[HSE06] SrBa5O2Se4 [C2/m, no. 12]: unit cell volume (24 atoms) = 738.5 Å³
[rev-vdW-DF2] HfCaS3 [Cmcm, no. 63]: unit cell volume = 413.4 Å³, number of formula units Z = 4
[EAM (force field)] PdCo4Ni [P3m1, no. 156]: unit cell volume (Z = 1) = 71.09 Å³
[EAM (force field)] Ta6PtPd [P4/mmm]: unit cell volume (8 atoms) = 142.8 Å³, volume per atom = 17.85 Å³
[HSE06] Ga2InNAs2 [Imm2, no. 44]: unit cell volume = 240.3 Å³, number of atoms in the cell = 12
[PBE] Mo7WN8 [P3m1, no. 156]: unit cell volume = 162.5 Å³, number of atoms in the cell = 16
[r2SCAN+rVV10] SrScF5 [Immm]: unit cell volume = 241.6 Å³, number of atoms in the cell = 14
[HSE06] Cr8V3O18 [P1]: unit cell volume (Z = 1) = 286.8 Å³
[PET-OMAD-S+D3(BJ) (machine-learned potential)] CdMgS2 [P-4m2, no. 115]: unit cell volume = 183.4 Å³, number of atoms in the cell = 8
[r2SCAN] GaRhNiMg [F-43m, no. 216]: unit cell volume (16 atoms) = 212.2 Å³, volume per atom = 13.26 Å³
[PBEsol] TiZrO4 [P2_1/c, no. 14]: unit cell volume (12 atoms) = 137.7 Å³, volume per atom = 11.47 Å³
[PBEsol] V2NPO [P2/m]: unit cell volume (Z = 1) = 72.36 Å³, volume per atom = 14.47 Å³
[r2SCAN+SOC] Na3H2F [Immm, no. 71]: unit cell volume = 157.3 Å³, number of atoms in the cell = 12
[PET-OMAD-S (machine-learned potential)] TaGaO4 [F-43m, no. 216]: unit cell volume (Z = 4) = 602.1 Å³
[PBE] HfMg2GeO6 [R3, no. 146]: unit cell volume (hexagonal axes) = 323.4 Å³, number of atoms in the cell = 30
[r2SCAN+rVV10] Cd2SSe [P4/nmm, no. 129]: unit cell volume = 170.7 Å³, number of atoms in the cell = 8
[SevenNet-0 (machine-learned potential)] Al2GaInP4 [P3m1, no. 156]: unit cell volume (8 atoms) = 176.9 Å³
[mBEEF] Ba2SbBr [R-3m, no. 166]: unit cell volume (hexagonal axes, Z = 3) = 525.2 Å³, volume per atom = 43.76 Å³
[PBEsol] Bi2Fe [I4/mcm, no. 140]: unit cell volume = 266.2 Å³, number of formula units Z = 4
[r2SCAN] InAuPdMn [F-43m, no. 216]: unit cell volume (16 atoms) = 272.8 Å³, volume per atom = 17.05 Å³
[r2SCANh] In16O17 [Cm, no. 8]: unit cell volume = 1177 Å³, number of formula units Z = 2
[r2SCAN+rVV10] Ru2BiO5 [Pnma, no. 62]: unit cell volume = 360.6 Å³, number of formula units Z = 4
[HSEsol] As2O5 [P212121]: unit cell volume (Z = 4) = 335.2 Å³, volume per atom = 11.97 Å³
[PBEsol] Zn5S2SeTe2 [R3m, no. 160]: unit cell volume (hexagonal axes) = 696.0 Å³, number of formula units Z = 3
[r2SCAN] In2AsP3O12 [P6_3, no. 173]: unit cell volume (36 atoms) = 477.0 Å³, volume per atom = 13.25 Å³
[r2SCAN+U] MnZnF4 [Pnc2, no. 30]: unit cell volume (12 atoms) = 145.3 Å³
[PBE+D3(BJ)] 1T-NbTe2 [P-3m1, no. 164]: unit cell volume = 75.34 Å³, number of formula units Z = 1
[PBEsol] orthorhombic InS [Pnnm]: unit cell volume = 184.9 Å³, number of formula units Z = 4
[PET-OMAD-S (machine-learned potential)] H4AsF [P63mc]: unit cell volume (12 atoms) = 305.7 Å³
[MACE-MPA-0 (machine-learned potential)] Al2Ni2ScLa [P-3m1, no. 164]: unit cell volume (Z = 1) = 115.3 Å³
[PBEsol] TiHfSn2O6 [I4mm, no. 107]: unit cell volume (20 atoms) = 263.9 Å³
[r2SCAN] Ga3ZnKP4 [P3m1, no. 156]: unit cell volume = 192.5 Å³, number of atoms in the cell = 9